Calculated properties

compound & symmetry & functional & remark & result \\
\hline
AuO$_8$S$_2$Tl & C2/m & r2SCAN+rVV10 & - & unit cell volume (Z = 2) 330.7 Å³; volume per atom 13.78 Å³ \\
Mo$_3$Nb & P4/mmm & TM & - & unit cell volume 64.35 Å³; number of formula units Z 1 \\
Nb$_2$Se$_3$ & P2$_1$/m & r²SCAN & - & volume of the unit cell (Z = 2) 206.5 Å³ \\
Sr4Ti3O10 & I4/mmm & SevenNet-0 (machine-learned potential) & - & volume of the unit cell 440.9 Å³; number of atoms in the cell 34; volume per atom 12.97 Å³ \\
La$_2$Rh & Pnnm & GGA-PBEsol & - & conventional cell volume (Z = 2) 187.7 Å³ \\
AuCs$_2$NaS$_2$ & C2/m & r²SCAN & - & unit cell volume (12 atoms) 406.9 Å³ \\
theta-TaN & P-6m2 & optB88-vdW & - & unit cell volume (2 atoms) 21.92 Å³; volume per atom 10.96 Å³ \\
HfO$_8$Ti$_3$ & Immm & PET-OMAD-S (machine-learned potential) & - & conventional cell volume 259.7 Å³; number of formula units Z 2 \\
CoFe$_3$Pa$_2$ & Cmcm & r²SCAN & - & unit cell volume 370.1 Å³; number of atoms in the cell 24; volume per atom 15.42 Å³ \\
ordered Sn$_{0.5}$Ge$_{0.5}$ & Pmma & PET-OMat-S (machine-learned potential) & - & cell volume 120.4 Å³; number of atoms in the cell 4 \\
Br$_2$Cl$_2$In$_2$Pb & C2/m & rVV10 & - & volume of the conventional unit cell (Z = 2) 468.6 Å³ \\
C$_{11}$H$_{17}$NO$_3$ & P1 & PET-MAD-S 1.6+D3(BJ) (machine-learned potential) & doubtful: the cell isn't fully relaxed & conventional cell volume (Z = 1) 272.0 Å³ \\
tin(II) selenide (SnSe) & Immm & r²SCAN & - & volume of the conventional unit cell (Z = 6) 330.4 Å³ \\
HgLi$_2$SnTe$_4$ & I$\bar{4}$ & HSE & - & cell volume (Z = 2) 536.0 Å³ \\
3R-niobium(IV) selenide & - & r2SCAN+D3(BJ) & - & cell volume V (hexagonal axes) 198.3 Å³; number of atoms in the cell 9 \\
Ga2Sb2S3Te3 & R-3m & rVV10 & - & unit cell volume (hexagonal axes, 30 atoms) 777.2 Å³; volume per atom 25.91 Å³ \\
Ba$_2$S$_2$Se$_2$Si & P2$_1$/m & r²SCAN & - & unit-cell volume 404.4 Å³; number of formula units Z 2 \\
alpha-stannous sulfide & - & GGA-PBEsol & - & conventional cell volume (Z = 4) 187.0 Å³; volume per atom 23.38 Å³ \\
F$_6$GdK$_3$ & P2$_1$/c & vdW-DF-cx & - & cell volume V (20 atoms) 384.8 Å³ \\
HgTe$_3$Zn$_2$ & Cc & Stillinger-Weber (force field) & - & unit cell volume 721.1 Å³; number of formula units Z 4; volume per atom 30.05 Å³ \\
Al$_2$Ir$_2$MnNiZr$_2$ & P$\bar{4}$m2 & r²SCAN & - & conventional cell volume 119.9 Å³; number of formula units Z 1 \\
Co$_4$Fe$_3$Ni$_4$Pt & Pmm2 & GGA-PBEsol & - & unit-cell volume 133.2 Å³; number of atoms in the cell 12 \\
thallium antimony ditelluride (TlSbTe$_2$) & P4/mmm & GGA-PBEsol & - & unit cell volume (Z = 1) 114.7 Å³ \\
FeLiO$_6$Zr$_2$ & R3 & r²SCAN & - & volume of the conventional unit cell (hexagonal axes) 345.0 Å³; number of formula units Z 3; volume per atom 11.50 Å³ \\